First-principles data

Calculations on Au₂In₄Sn (I4mm) (-3.6% uniaxial strain along [001]) with PET-OMat-S (machine-learned potential) yield a volume of 24.8 Å^3/atom. Calculations on Nb3Co2Rh (Cm) with DFT (PBEsol) yield a volume of 14.2 Å^3/atom. With r2SCAN+SOC, we obtain for LaAgSe2 (R-3m) a spin splitting of the valence band of 0.00 meV, a spin-splitting parameter α of the valence band of 0.00 eV Å, a SOC-induced conduction-band spin splitting of 0.00 meV and a spin-splitting coefficient α_CB of 0.00 eV Å. With r2SCAN with HSE06 band edges, we obtain for As on S's site in marcasite FeS2 (Pnnm) (in the growth that favours it most) (remark: further charges may be stable) a formation energy with the Fermi level at midgap of 0.49 eV. Calculations on Pr₃Sb₅O₁₂ (I4̄3m) with r2SCAN meta-GGA yield a square of the largest thickness-shear coupling factor k of 1.0 %, a max. e31,f (clamped film) of 0.29 C m⁻² and a maximum piezoelectric energy-harvesting figure of merit (FOM) of 0.47 GPa. With r2SCAN with HSE06's shift, we obtain for amorphous Hf41La37Sc22 oxide (remark: a learned potential made the glass) a calculated Tauc bandgap E_g of 5.435 eV and a refractive index (633 nm) of 2.065. Calculations on Na₂PdCl₅ (Cmcm) with r2SCAN+rVV10 yield a R(450 nm) of 17 %, a R(550 nm) of 28 %, a R(633 nm) of 34 % and a R(650 nm) of 35 %. With r2SCAN+SOC, we obtain for electrons as charge carriers in Cu₂P₇ (C2/m) (remark: The undoped crystal's own electrons and holes change the coefficient by 10 μV/K or more up to 10¹⁹ per cm³ at 900 K, and the second set's often at heavier doping and lower temperature too. Those values hang on the gap, and on giving electrons and holes the same relaxation time. r2SCAN usually makes a gap too narrow) a thermoelectric power at 300 K and a carrier density of 1e+18 cm⁻³ of -529 μV K⁻¹, a thermoelectric power at 300 K and a carrier density of 1e+19 cm⁻³ of -335 μV K⁻¹ and a thermoelectric power at 300 K and a carrier density of 1e+20 cm⁻³ of -163 μV K⁻¹.